Calculated properties

With Boltzmann equation in r2SCAN+rVV10, we obtain for Ba4Zn4Sn19 in I-43m (temperature: 300) a mean width of the phonons, as a share of their frequency, in r2SCAN with dispersion forces at 300 K of 1.7 %.